Simulation summary

## Y2CuZn7 (P-4m2, tetragonal)
r2SCAN results
R(450 nm): 38 %
R(550 nm): 62 %
R(633 nm): 76 %
R(650 nm): 77 %

## YCu4Al (Cmmm, orthorhombic)
r2SCAN results
plasma energy ħω_p along a: 5.3 eV
b-axis plasma energy: 6.3 eV
c-axis plasma frequency: 6.5 eV

## Ag3O (P-31m, trigonal)
r2SCAN results
calculated band gap Eg: 0.00 eV

## Ca2Co2SnSi (P2_1/m, monoclinic), 2 + 2 superlattice
LDA results
remark: doubtful: it includes the strain energy of another functional's geometry
E_form: -0.50 eV/atom